Simulation summary

crystal & symmetry & case & method & result \\
\hline
P$\bar{4}$m2 CdZnTe$_{2}$(100) [zincblende (110)]/Fmmm Cs$_{2}$P$_{3}$(111) junction & - & - & r2SCAN+rVV10 & interface separation energy 0.394 J/m²; shortest interfacial contact distance 2.67 Å; interfacial dipole 2.06 eV \\
w-BN & - & free carriers (electrons) & HSE06+SOC & peak thermoelectric power factor per relaxation time at room temperature 5.5 ×10¹⁰ W/(m K² s); peak thermoelectric power factor per relaxation time at 600 K 16 ×10¹⁰ W/(m K² s); peak thermoelectric power factor per relaxation time at 900 K 28 ×10¹⁰ W/(m K² s) \\
Ca$_{4}$CeN$_{4}$ & C2/m & - & HSE06 hybrid DFT & calculated E$_{g}$ 1.13 eV \\
HfSeI & Pmmn & - & r2SCAN meta-GGA & compression modulus 22 GPa \\